First-principles data

* gamma-Bi2WO6, oxygen self-interstitial: r2SCAN with HSE06 band edges unpaired electrons (charge +2) 0.00, unpaired electrons (charge +1) 1, unpaired electrons (charge 0) 0.00, unpaired electrons (charge -2) 0.00
* Rb2SeI2Cl4 (I4/m), interstitial H: r2SCAN+rVV10 with HSE06 band edges unpaired electrons (charge +1) 0.00, unpaired electrons (charge 0) 1, unpaired electrons (charge -1) 0.00
* Y3GaS6 (Cmc2_1, no. 36), gallium antisite on the sulfur site, 4a position with (x, y, z) = (0, 0.46, 0.77): r2SCAN with HSE06 band edges (remark: further charges may be stable) unpaired electrons (charge -3) 0.00
* hafnon (HfSiO4), silicon-site zirconium: r2SCAN with HSE06 band edges unpaired electrons (charge +3) 1, unpaired electrons (charge +2) 0.00, unpaired electrons (charge 0) 0.00, unpaired electrons (charge -2) 0.00, unpaired electrons (charge -3) 1, unpaired electrons (charge -4) 0.00
* CuSbS3 (R-3), Sb on S's site: r2SCAN+rVV10 with HSE06 band edges (remark: further charges may be stable) unpaired electrons (charge +3) 0.00, unpaired electrons (charge +2) 1, unpaired electrons (charge +1) 0.00, unpaired electrons (charge 0) 1
* MoS2 (P6_3/mmc, no. 194), sulfur vacancy: r2SCAN+rVV10 with HSE06 band edges (remark: The perfect crystal gains by a distortion that a defect or a carrier set off in another calculation, so it is probably unstable at 0 K, and these numbers are for the undistorted form) unpaired electrons (charge 0) 0.00, unpaired electrons (charge -1) 1
* chalcopyrite AgAlS2, aluminum self-interstitial: r2SCAN with HSE06 band edges unpaired electrons (charge +3) 0.00, unpaired electrons (charge +2) 1, unpaired electrons (charge +1) 0.00, unpaired electrons (charge 0) 1, unpaired electrons (charge -1) 0.00
* MgGeN2 (Cm, no. 8), magnesium-site cerium, 2a position with (x, y, z) = (0.25, 0, 0.75): r2SCAN with HSE06 band edges (remark: further charges may be stable) unpaired electrons (charge +2) 0.00, unpaired electrons (charge +1) 1
* LiHo3Ge2O8F2 (C2/c, no. 15), fluorine vacancy: r2SCAN with HSE06 band edges (remark: further charges may be stable) unpaired electrons (charge +1) 0.00, unpaired electrons (charge 0) 1, unpaired electrons (charge -1) 0.00
* beta-Ca3N2, calcium vacancy: r2SCAN with HSE06 band edges unpaired electrons (charge +3) 1, unpaired electrons (charge +2) 0.00, unpaired electrons (charge +1) 1, unpaired electrons (charge 0) 0.00, unpaired electrons (charge -2) 0.00
* α-PtO2 (P6_3mc, no. 186), platinum-site vanadium: r2SCAN+rVV10 with HSE06 band edges unpaired electrons (charge +1) 0.00, unpaired electrons (charge 0) 1, unpaired electrons (charge -1) 2
* 2H-WS2 (P63/mmc), As on W's site: r2SCAN+rVV10 with HSE06 band edges unpaired electrons (charge 0) 1, unpaired electrons (charge -1) 0.00
* alpha-SnSe (Pnma), Mn on Sn's site: r2SCAN+rVV10 with HSE06 band edges unpaired electrons (charge 0) 5
* BaBi2B4O10 (P2_1/c, no. 14), bismuth-site tin, Wyckoff 4e, x = 0.27, y = 0.65, z = 0.63: r2SCAN with HSE06 band edges unpaired electrons (charge +1) 0.00, unpaired electrons (charge 0) 1, unpaired electrons (charge -1) 0.00
* ZnInGaO4 (R3m, no. 160), gallium-site lead: r2SCAN with HSE06 band edges (remark: further charges may be stable) unpaired electrons (charge +1) 0.00, unpaired electrons (charge 0) 1
* Ca3Al3NbSi2O14 (P321, no. 150), silicon vacancy: r2SCAN with HSE06 band edges (remark: further charges may be stable) unpaired electrons (charge 0) 0.00, unpaired electrons (charge -1) 1, unpaired electrons (charge -2) 0.00, unpaired electrons (charge -3) 1, unpaired electrons (charge -4) 0.00
* X1 phase Y2SiO5, yttrium vacancy, Wyckoff 4e, x = 0.03, y = 0.13, z = 0.23: r2SCAN with HSE06 band edges unpaired electrons (charge -2) 1, unpaired electrons (charge -3) 0.00
* Ba5Sb4 (Cmce), Sn on Sb's site, site 8f at 0 0.11 0.61: r2SCAN+rVV10 with HSE06 band edges (remark: further charges may be stable) unpaired electrons (charge 0) 1, unpaired electrons (charge -1) 0.00
* ordered Cd0.75Zn0.25S (P-43m, no. 215), zinc vacancy: r2SCAN with HSE06 band edges (remark: further charges may be stable) unpaired electrons (charge +4) 0.00, unpaired electrons (charge +2) 0.00, unpaired electrons (charge -1) 1, unpaired electrons (charge -2) 0.00
* orthorhombic BeSiN2, silicon self-interstitial: r2SCAN with HSE06 band edges (remark: further charges may be stable) unpaired electrons (charge +4) 0.00, unpaired electrons (charge +2) 0.00, unpaired electrons (charge 0) 0.00, unpaired electrons (charge -1) 1, unpaired electrons (charge -2) 0.00
* RbLaW2O8 (C2/m, no. 12), oxygen-site nitrogen, on the 4i (0.49, 0, 0.65) site: r2SCAN with HSE06 band edges (remark: further charges may be stable) unpaired electrons (charge +3) 0.00, unpaired electrons (charge +1) 0.00, unpaired electrons (charge 0) 1, unpaired electrons (charge -1) 0.00
* CoBO3 (R-3c, no. 167), hydrogen at an interstitial site: r2SCAN with HSE06 band edges unpaired electrons (charge +1) 0.00, unpaired electrons (charge 0) 1
* Ca2SnO4 (Pbam), O vacancy, site 4g at 0.23 0.05 0: r2SCAN with HSE06 band edges (remark: further charges may be stable) unpaired electrons (charge +2) 0.00, unpaired electrons (charge +1) 1, unpaired electrons (charge 0) 0.00
* Ba2Zr7O16 (R-3, no. 148), oxygen vacancy, 18f site, fractional coordinates 0.01, 0.29, 0.14: r2SCAN with HSE06 band edges (remark: further charges may be stable) unpaired electrons (charge +2) 0.00, unpaired electrons (charge +1) 1, unpaired electrons (charge 0) 0.00
* C2H6O2 (P2_12_12_1, no. 19), oxygen vacancy, 4a position with (x, y, z) = (0.01, 0.65, 0.89): r2SCAN+rVV10 with HSE06 band edges (remark: Its formation energy is below zero at every Fermi level, so either the crystal takes up this defect in bulk, or a competing phase that would limit it isn't listed) unpaired electrons (charge +2) 0.00, unpaired electrons (charge 0) 0.00, unpaired electrons (charge -1) 1
* Lu3Ga5O12 garnet, lutetium vacancy: r2SCAN with HSE06 band edges unpaired electrons (charge -2) 1, unpaired electrons (charge -3) 0.00
* MgGeTe2 (R-3m, no. 166), magnesium-site vanadium: r2SCAN+rVV10 with HSE06 band edges unpaired electrons (charge +1) 2, unpaired electrons (charge 0) 3
* NaPO3NH3 (P6_3, no. 173), nitrogen-site carbon: r2SCAN with HSE06 band edges unpaired electrons (charge +1) 0.00, unpaired electrons (charge 0) 1, unpaired electrons (charge -1) 0.00
* Ca2B6O11 (P2_1/c, no. 14), boron vacancy, Wyckoff 4e, x = 0.2, y = 0.24, z = 0.31: r2SCAN with HSE06 band edges (remark: further charges may be stable) unpaired electrons (charge +3) 0.00, unpaired electrons (charge +2) 1, unpaired electrons (charge +1) 0.00, unpaired electrons (charge 0) 1, unpaired electrons (charge -1) 0.00, unpaired electrons (charge -2) 1
* RbYO2 (R-3m, no. 166), yttrium-site chromium: r2SCAN with HSE06 band edges unpaired electrons (charge +3) 0.00, unpaired electrons (charge +2) 1, unpaired electrons (charge +1) 2, unpaired electrons (charge 0) 3, unpaired electrons (charge -1) 4
* Mg2CdZnSe4 (I-42m, no. 121), cadmium-site cerium: r2SCAN+rVV10 with HSE06 band edges (remark: further charges may be stable) unpaired electrons (charge +1) 1
* Mg2ZnO3 (Cmc2_1, no. 36), zinc self-interstitial: r2SCAN with HSE06 band edges (remark: further charges may be stable) unpaired electrons (charge +2) 0.00, unpaired electrons (charge +1) 1